Calculated properties

compound; symmetry; method; remark; result
monoclinic Ta3Li11O12F2; #12; r2SCAN+rVV10; -; magnetic moment 0.00 μB per formula unit
trigonal CdCuScP2; #156; DFT (r2SCAN); -; total moment μ_tot 0.00 μB per formula unit
rhombohedral Fe2BiTiO6; #146; LDA (VWN); -; net moment per formula unit 0.16 μB
monoclinic GaCdAgTe3; #8; HSE06+D3; -; total spin moment 0.00 μB per formula unit
tetragonal Sn3Pd12V; #123; DFT (r2SCAN); -; net moment per formula unit 0.00 μB
tetragonal CuNi2MnN; #123; DFT (PBEsol); not the ground state; net moment 3.34 μB/formula unit
rhombohedral VMnO3; #148; DFT (PBEsol); other calculations of this phase find no net moment; magnetic moment 4.00 μB per formula unit
tetragonal PtCo4Ge4; #139; DFT (PBEsol); another spin order may be lower; net magnetic moment 0.84 μB per formula unit
Ba2TiSi2O8; P4bm; DFT (PBEsol); -; magnetic moment per formula unit 0.00 μB
tetragonal CuRa4AsS3; #129; DFT (r2SCAN); -; total moment μ_tot 0.00 μB per formula unit
Cd3SeS2; Cmc21; r2SCAN+rVV10; -; magnetic moment per formula unit 0.00 μB
rhombohedral Sc2YNdO6; #146; DFT (r2SCAN); 4f moments left out; total moment μ_tot 0.00 μB per formula unit
FeWTe2; P3m1; r2SCAN+rVV10; -; net moment 0.00 μB/formula unit
gadolinium aluminum garnet (Gd3Al5O12); -; mTASK; other calculations of this phase find no net moment; total spin moment 21.0 μB/formula unit
tetragonal GaMnGe; #129; DFT (PBE); other calculations of this phase find no net moment; net moment 1.86 μB/formula unit
triclinic V8GaNi7Sr2Ba2O32; #1; r2SCAN+U; -; net magnetic moment 0.00 μB per formula unit
Ru2Rh3; P-3m1; DFT (r2SCAN); -; total magnetic moment per formula unit 0.00 μB
TiV2O4; C2/m; hybrid DFT (HSE06); -; magnetic moment 0.00 μB/formula unit
Ti9Mo6N14; P63/mcm; DFT (r2SCAN); -; magnetic moment 0.00 μB/formula unit
tetragonal RhScH4; #123; DFT (r2SCAN); -; magnetic moment 0.00 μB per formula unit
rhombohedral W2Cr2Sr3O12; #166; DFT (r2SCAN); -; total spin moment 0.00 μB/formula unit
Sr2SCl2; P63mc; DFT (r2SCAN); -; net moment per formula unit 0.00 μB
tetragonal Fe5ZrSc4; #123; r2SCAN+rVV10; another spin order may be lower; net moment per formula unit 7.18 μB
tetragonal Cu4FeS4; #121; DFT (PBEsol); -; total moment μ_tot 4.00 μB per formula unit
trigonal SnNiBr6; #163; r2SCAN+U+rVV10; -; net magnetic moment 0.00 μB/formula unit
VC; P-6m2; r2SCAN-L; another spin order may be lower; magnetic moment per formula unit 0.76 μB
tetragonal RuMnTiHf; #99; r2SCAN+SOC; another spin order may be lower; total magnetic moment 0.67 μB/formula unit
orthorhombic Fe2RbSe3; #63; r2SCAN+rVV10; -; net moment per formula unit 0.00 μB
monoclinic URb2Cl4F2; #12; r2SCAN+U; -; magnetic moment 2.00 μB/formula unit
Y2PtO5; C2/m; DFT (r2SCAN); -; magnetic moment 0.00 μB/formula unit
MnGa2; P4/mmm; r2SCAN+SOC; other calculations of this phase find no net moment; total spin moment 2.12 μB/formula unit
monoclinic Fe3MnBaO7; #5; hybrid DFT (HSE06); -; magnetic moment 0.00 μB per formula unit